When ordered MgIn0.5Ga0.5 [P4/mmm, #123] is calculated with r2SCAN meta-GGA, the enthalpy of formation is -0.11 eV/atom.